Tl<sub>2</sub>SrZnF<sub>6</sub> (space group C2/m) was studied in r2SCAN, where its effective mass of electrons equals 0.49 m_0.
TcBO<sub>4</sub> (space group I4<sub>1</sub>/amd) was studied in r2SCAN, where its K<sub>0</sub> equals 242 GPa.